Formula, Symmetry, Case, Method, Result
tetragonal FePt6Al, "P4/mmm, tetragonal", -, r²SCAN, net magnetic moment 0.00 μB per atom
La8PdGa2, C2/m, -, r²SCAN, "electrons per atom (filled shells, Ga 4s) 1.2; band centre from the Fermi level (filled shells, Ga 4s) -5.88 eV; electrons per atom (filled shells, Ga 4p) 2.1; band centre from the Fermi level (filled shells, Ga 4p) -1.41 eV"
tetragonal ordered SnSb0.8As0.2, "I4/mmm, tetragonal", -, r2SCAN+rVV10, elastic constant (C11) 106 GPa; elastic constant (C12) 59.4 GPa; elastic constant (C13) 21.7 GPa; elastic constant (C33) 147 GPa; elastic constant (C44) 22.3 GPa; elastic constant (C66) 61.5 GPa
orthorhombic CuCoMnO4, "C222_1, orthorhombic", -, r2SCAN+U, largest spin moment within a sphere 2.62 μB; mean spin splitting in the top 1 eV of filled states 0.017 eV; mean spin splitting in the bottom 1 eV of empty states 0.010 eV
triclinic Co2Sn13, "P-1, triclinic", -, r²SCAN, "electrons per atom (filled shells, Co 3d) 8.1; band centre from the Fermi level (filled shells, Co 3d) -1.79 eV; electrons per atom (filled shells, Sn 5s) 1.5; band centre from the Fermi level (filled shells, Sn 5s) -7.12 eV; electrons per atom (filled shells, Sn 5p) 2.5; band centre from the Fermi level (filled shells, Sn 5p) -3.20 eV"
cubic H8N2ClF, "F-43m, cubic", pressurized to 2.5 GPa, WC, mean electron effective mass 0.43 electron masses
CdGaAlTeS3, P1, -, r2SCAN+rVV10, field gradient Vzz (Al) 0.68 ×10²¹ V/m²; field gradient's asymmetry (Al) 0.09; quadrupole coupling size (Al) 2.43 MHz; highest NQR line (Al) 0.727 MHz; field gradient Vzz (Te) -22.3 ×10²¹ V/m²; field gradient's asymmetry (Te) 0.80
hexagonal ScTe, "P6_3/mmc, hexagonal", -, r²SCAN, elastic constant (C11) 95.8 GPa; elastic constant (C12) 50.3 GPa; elastic constant (C13) 55.0 GPa; elastic constant (C33) 106 GPa; elastic constant (C44) 60.6 GPa